polar orthorhombic HfO₂ in Pca2₁, V_{O}–V_{Hf} pair / PBE0 (remark: v_Hf(-4) may not be converged; v_Hf can rearrange into a lower defect) / binding energy (positive if they attract) (v_Hf(-4) + v_O(+2) → v_Hf–v_O(-2)): 3.24 eV / binding energy (positive if they attract) (v_Hf(-4) + v_O(+1) → v_Hf–v_O(-3)): 1.83 eV
4H-SiC in P6₃mc, Sc_{Si}–Sc_{Si} pair / r2SCAN meta-GGA / binding energy (positive if they attract) (Sc_Si(0) + Sc_Si(0) → Sc_Si–Sc_Si(0)): -0.03 eV / binding energy (positive if they attract) (Sc_Si(-1) + Sc_Si(0) → Sc_Si–Sc_Si(-1)): -0.08 eV / binding energy (positive if they attract) (Sc_Si(-1) + Sc_Si(-1) → Sc_Si–Sc_Si(-2)): -0.49 eV
monoclinic ZrO2 in P21/c, Nb on Zr's site next to Si on Zr's site / HSE06 hybrid DFT (remark: some electrons of Si_Zr(-2) may be the host's own) / binding energy (positive if they attract) (Nb_Zr(-1) + Si_Zr(-2) → Nb_Zr–Si_Zr(-3)): -0.17 eV